Simulation summary

| Formula | Space group | Case | Method | Remark | Result | lab value |
|---|---|---|---|---|---|---|
| 2H-MoS2 | P63/mmc | Ni on Mo's site | r²SCAN+rVV10 with HSE06 band edges | The perfect crystal gains by a distortion that a defect or a carrier set off in another calculation, so it is probably unstable at 0 K, and these numbers are for the undistorted form | donor level (0/+) above E$_{v}$ 0.03 eV; donor level (0/+) below E$_{c}$ 1.41 eV; acceptor level (-/0) above E$_{v}$ 0.62 eV; acceptor level (-/0) below E$_{c}$ 0.82 eV; double acceptor level (2-/-) above E$_{v}$ 1.22 eV; double acceptor level (2-/-) below E$_{c}$ 0.22 eV | - |
| Fe$_{2}$Ni$_{3}$Rh | Cmmm, orthorhombic | - | r2SCAN meta-GGA | - | imaginary dielectric function ε$_{2}$ (interband only) at 0.5 eV 44; imaginary dielectric function ε$_{2}$ (interband only) at 0.75 eV 37; imaginary dielectric function ε$_{2}$ (interband only) at 1 eV 33; imaginary dielectric function ε$_{2}$ (interband only) at 1.25 eV 34; imaginary dielectric function ε$_{2}$ (interband only) at 1.5 eV 37; imaginary dielectric function ε$_{2}$ (interband only) at 2 eV 33 | - |
| CsPbCoCl$_{5}$ | C2/c, monoclinic | - | r²SCAN+U+rVV10 | - | mean atoms-in-molecules (AIM) charge on Cs 0.88 e; mean atoms-in-molecules (AIM) charge on Pb 1.35 e; mean atoms-in-molecules (AIM) charge on Co 1.24 e; mean atoms-in-molecules (AIM) charge on Cl -0.69 e | - |
| RbH$_{2}$Cl | Pmmn, orthorhombic | - | r²SCAN+rVV10 | - | calculated band-gap energy 6.00 eV | - |
| Sr$_{2}$BiFeO$_{6}$ | I4/m, tetragonal | - | r²SCAN with spin–orbit coupling | - | Fe orbital moment for magnetization along the a axis 0.013 Bohr magnetons | - |
| NaNbO$_{3}$–LaGaO$_{3}$ heterointerface grown on NaNbO$_{3}$(001) | - | - | a dielectric-dependent hybrid with spin–orbit coupling | - | VBO (NaNbO$_{3}$ − LaGaO$_{3}$) -0.033 eV; calculated energy gap of NaNbO$_{3}$ 3.531 eV; calculated energy gap of LaGaO$_{3}$ 5.875 eV | - |
| Eu$_{3}$GaO$_{6}$ | Cmc2$_{1}$, orthorhombic | - | r2SCAN meta-GGA | - | electron m* (∥ c) 28 m_e; electron effective mass m$_{e}$* along the a direction 38 m_e | - |
| CuPd(110)/B-ended VB$_{2}$(0001) interface | - | - | r²SCAN+rVV10 | - | work of separation W$_{sep}$ 3.78 J/m2; W$_{ad}$ (capped at 2γ_metal) 3.78 J/m2; Young–Dupré contact angle 20 °; interface distance d$_{int}$ 1.86 Å | - |
| ScZn$_{5}$ | F-43m, cubic | - | DFT-LDA | - | electronic density of states near the Fermi level (within about 0.2 eV) 0.415 states/eV per atom | - |
| Mn$_{2}$Fe | C2/c, monoclinic | - | r2SCAN meta-GGA | - | plasma energy ħω_p 2.93 eV; v$_{F}$,rms 2.63 ×10⁵ m/s; ρ·λ 16.4 ×10⁻¹⁶ Ω m²; lowest plasma frequency ω$_{p}$ 2.61 eV; largest intraband plasma frequency 3.16 eV; resistivity–mean free path product along the best axis 13.7 ×10⁻¹⁶ Ω m² | - |
| RuO$_{4}$ | I-43m, cubic | - | r²SCAN+rVV10 | - | density 3.34 g/cm3; cohesive energy E$_{c}$ 4.28 eV per atom | RuO4 (brown): density 3.29 g/cm³ |
| Na3Ti8O16 | Pm | - | r2SCAN meta-GGA | - | V/N 10.7 Å³ per atom | - |
| TlScTe$_{2}$ | R-3m, rhombohedral | - | r²SCAN+rVV10 | - | ∂E$_{g}$/∂p -128 meV/GPa; calculated band gap volume deformation potential 4.99 eV; calculated derivative of the smallest direct gap with respect to ln V 3.48 eV; bulk modulus B 39.0 GPa | - |
| RbNaVTe$_{3}$ | Cmcm, orthorhombic | - | r²SCAN+rVV10 | - | net spin moment 0.00 μB/atom | - |
| Sm on a GaSb(110) substrate | - | - | r2SCAN meta-GGA | - | interfacial energy γ -2.83 J/m2 | - |
| Ca$_{2}$H$_{3}$B$_{5}$O$_{11}$ | C2, monoclinic | - | r2SCAN meta-GGA | - | electron DOS effective mass 0.61 m_e; effective density of states in the conduction band at 300 K 1.2e+19 cm^-3; energy offset of the second conduction band from the first 1.16 eV; hole effective mass m$_{p}$* 3.7 m_e; m*$_{DOS}$,h 4.7 m_e; 300 K effective density of valence-band states N$_{V}$ 2.5e+20 cm^-3 | - |
| Cu$_{2}$ZrS$_{3}$ | C2/m, monoclinic | - | HSE06 hybrid DFT | - | calculated minimum direct band gap 1.47 eV; calculated E$_{g}$^SOC 1.39 eV | - |
| Cs$_{3}$TlCe$_{2}$Te$_{6}$ | C2/m, monoclinic | - | r²SCAN+rVV10 | - | average volume of cesium atoms by Bader partitioning 41.1 Å^3; average volume of thallium atoms by Bader partitioning 32.3 Å^3; average volume of cerium atoms by Bader partitioning 21.9 Å^3; average volume of tellurium atoms by Bader partitioning 49.9 Å^3 | - |
| AlB$_{2}$PAs$_{2}$ | Imm2, orthorhombic | - | r2SCAN meta-GGA | - | maximum distance from P to its first-shell neighbors 1.981 Å | - |
| Na$_{2}$ZnOF$_{2}$ | Cmc2$_{1}$, orthorhombic | - | derived from G0W0@HSE06 | - | band gap increase from HSE06 to G0W0 2.19 eV | - |
| Ni$_{5}$PtZn$_{6}$ | Cmmm, orthorhombic | - | r2SCAN meta-GGA | - | plasma energy ħω_p 6.18 eV; v$_{F}$,rms 8.17 ×10⁵ m/s; ρ·λ 10.8 ×10⁻¹⁶ Ω m²; lowest plasma frequency ω$_{p}$ 5.28 eV; largest intraband plasma frequency 7.63 eV; resistivity–mean free path product along the best axis 7.08 ×10⁻¹⁶ Ω m² | - |
| AmI$_{3}$ | P6$_{3}$/m, hexagonal | - | DFT (PBEsol) | - | maximum site-projected spin moment 6.154 Bohr magnetons | - |
| Ru2NdGe2 | I4/mmm | - | r2SCAN meta-GGA | - | zz component of the Ru electric-field-gradient tensor in its principal axis system 4.28 ×10²¹ V/m²; asymmetry parameter η of the Ru EFG tensor 0.00; abs(C$_{Q}$) for Ru 47.6 MHz; maximum ruthenium nuclear quadrupole resonance (NQR) frequency 14.3 MHz; zz component of the Ge electric-field-gradient tensor in its principal axis system 8.03 ×10²¹ V/m²; asymmetry parameter η of the Ge EFG tensor 0.00 | - |
| Sc$_{2}$Pd$_{2}$In | Immm, orthorhombic | - | r2SCAN meta-GGA | - | real part of the dielectric function at 633 nm -1.7; absorptive part ε$_{2}$ of the complex permittivity for 633 nm light 15 | - |